First-principles data

Al0.4375Ga0.5625N/Al0.875Ga0.125N heterostructure grown on GaN(0001) | HSE06 with spin–orbit coupling (remark: this method failed a lab check: barrier for holes) | valence band lineup (Al0.4375Ga0.5625N measured from Al0.875Ga0.125N): 0.190 eV
Ba0.5Pb0.5Hf0.25Sn0.75O3/KTaO3 heterostructure grown on KTaO3(001) | a dielectric-dependent hybrid with spin–orbit coupling | valence band lineup (Ba0.5Pb0.5Hf0.25Sn0.75O3 measured from KTaO3): 0.459 eV | computed band gap Eg of Ba0.5Pb0.5Hf0.25Sn0.75O3: 4.274 eV | computed band gap Eg of KTaO3: 3.775 eV
In0.625Al0.3125Ga0.0625P/In0.3125Al0.6875As0.3125P0.6875 heterostructure grown on GaAs(001) | HSE06 with spin–orbit coupling | valence band lineup (In0.625Al0.3125Ga0.0625P measured from In0.3125Al0.6875As0.3125P0.6875): 0.070 eV | computed band gap Eg of In0.625Al0.3125Ga0.0625P: 2.174 eV | computed band gap Eg of In0.3125Al0.6875As0.3125P0.6875: 2.042 eV
LaGaO3/NaSbO3 on LaGaO3(001) | a dielectric-dependent hybrid with spin–orbit coupling | valence band lineup (LaGaO3 measured from NaSbO3): 0.664 eV | computed band gap Eg of LaGaO3: 5.82 eV | computed band gap Eg of NaSbO3: 3.39 eV
CaHfO3/K0.5Ag0.5TaO3 heterostructure grown on CaHfO3(001) | a dielectric-dependent hybrid with spin–orbit coupling | valence band lineup (CaHfO3 measured from K0.5Ag0.5TaO3): -0.556 eV | computed band gap Eg of CaHfO3: 6.698 eV | computed band gap Eg of K0.5Ag0.5TaO3: 3.577 eV
Ba0.5Pb0.5HfO3/BaZrO3 heterostructure grown on BaZrO3(001) | a dielectric-dependent hybrid with spin–orbit coupling | valence band lineup (Ba0.5Pb0.5HfO3 measured from BaZrO3): 0.460 eV | computed band gap Eg of Ba0.5Pb0.5HfO3: 4.457 eV | computed band gap Eg of BaZrO3: 5.163 eV
La0.5Bi0.5ScO3/LaScO3 heterostructure grown on PbSnO3(001) | a dielectric-dependent hybrid with spin–orbit coupling | valence band lineup (La0.5Bi0.5ScO3 measured from LaScO3): 0.741 eV | computed band gap Eg of La0.5Bi0.5ScO3: 3.850 eV | computed band gap Eg of LaScO3: 6.150 eV
GaSb/Hg0.3125Zn0.125Cd0.375Mg0.1875Se on GaSb(110) | HSE06 with spin–orbit coupling | valence band lineup (GaSb measured from Hg0.3125Zn0.125Cd0.375Mg0.1875Se): 1.32 eV | computed band gap Eg of GaSb: 0.593 eV | computed band gap Eg of Hg0.3125Zn0.125Cd0.375Mg0.1875Se: 1.14 eV
Al0.3125Ga0.6875As0.1875Sb0.8125/MgS0.4375Te0.5625 heterostructure grown on GaSb(110) | HSE06 with spin–orbit coupling | valence band lineup (Al0.3125Ga0.6875As0.1875Sb0.8125 measured from MgS0.4375Te0.5625): 1.622 eV | computed band gap Eg of Al0.3125Ga0.6875As0.1875Sb0.8125: 0.749 eV | computed band gap Eg of MgS0.4375Te0.5625: 2.817 eV
Hg0.4375Mg0.5625Te/InSb on InSb(110) | HSE06 with spin–orbit coupling | valence band lineup (Hg0.4375Mg0.5625Te measured from InSb): -0.795 eV | computed band gap Eg of Hg0.4375Mg0.5625Te: 1.295 eV | computed band gap Eg of InSb: 0.077 eV
NaTaO3/KTaO3 heterostructure grown on KTaO3(001) | a dielectric-dependent hybrid with spin–orbit coupling | valence band lineup (NaTaO3 measured from KTaO3): 0.0400 eV | computed band gap Eg of NaTaO3: 4.06 eV | computed band gap Eg of KTaO3: 3.77 eV
Al0.375Ga0.625N/In0.25Ga0.75N heterostructure grown on In0.125Ga0.875N(0001) | HSE06 with spin–orbit coupling (remark: this method failed a lab check: barrier for holes) | valence band lineup (Al0.375Ga0.625N measured from In0.25Ga0.75N): -0.350 eV